Simulation summary

crystal	symmetry	functional	result
Hf3Zr3AlSb2	P-62m	r²SCAN	absolute value of eQV_zz/h at the zirconium nucleus 8.15 MHz; highest zero-field quadrupole resonance frequency of the Zr nuclei 2.44 MHz; Al-site Vzz -2.22 ×10²¹ V/m²; Al quadrupolar asymmetry parameter ηQ 0.00; absolute value of eQV_zz/h at the aluminum nucleus 7.86 MHz; highest zero-field quadrupole resonance frequency of the Al nuclei 2.36 MHz
La8MgCu2	C2/m	r²SCAN	absolute value of eQV_zz/h at the copper nucleus 18.4 MHz; highest zero-field quadrupole resonance frequency of the Cu nuclei 9.54 MHz